We ran LDA on cubic AuScBa2O6 (space group Fm-3m) (remark: doubtful) and found that its conduction-band effective mass is 0.54 m0.
We ran r2SCAN on TaGeSi (space group P4/nmm) and found that its elastic tensor component C11 is 257 GPa, its elastic tensor component C12 is 112 GPa, its elastic tensor component C13 is 113 GPa, its elastic tensor component C33 is 358 GPa, its elastic tensor component C44 is 146 GPa and its elastic tensor component C66 is 162 GPa.